When W$_3$VS$_3$Se$_5$ [P3m1, trigonal] is calculated with PBEsol+DMFT, the highest long-lived on-site d-electron moment in the paramagnetic (PM) phase is 0.547 μB, the largest equal-time local magnetic moment of any d shell is 1.866 μB and the mass enhancement factor is 1.481. When AsSeCl [P3m1, trigonal] (+1.5% biaxial strain in the (0001) plane) is calculated with rVV10, the V/N is 25.1 Å³ per atom. We ran r²SCAN on AlCoFeSi [Pmmm, orthorhombic] and found that its Si 3p electron count per atom (filled states) is 2.8 and its occupied Si 3p band center relative to the Fermi level is -5.50 eV. When Ba$_2$GeS$_4$(010) surface [Pnma, orthorhombic] (outermost layer S, subsurface Ba$_2$GeS$_2$) is calculated with r2SCAN+rVV10, the displacement of surface sulfur atoms away from the middle of the slab is -0.11 Å.